MgZn2-type ErOs2; r²SCAN; resistivity times mean free path along worst axis 13.5 ×10⁻¹⁶ Ω m²
Mg3In2I8 (magnesium indium iodide) in C2/m, No. 12; r2SCAN+rVV10; volume 38.6 Å³/atom
intermetallic La4Zn3 in R-3m, No. 166; r²SCAN; reflectance (450 nm) 63 %; reflectance (550 nm) 58 %; reflectance (633 nm) 58 %; reflectance (650 nm) 58 %
intermetallic WAu8 in I4/mmm, No. 139; rMS-RPBEl (remark: doubtful: it includes the strain energy of another functional's geometry); formation energy 0.23 eV/atom